We ran PBEsol on HfZr<sub>2</sub>TiO<sub>8</sub> (No. 25) and found that its unit-cell volume is 128.2 Å³, its number of formula units Z is 1 and its volume per atom is 10.68 Å³.
We ran PBE on Pb6S5Se (P2/m) and found that its volume of the conventional unit cell (12 atoms) is 330.4 Å³.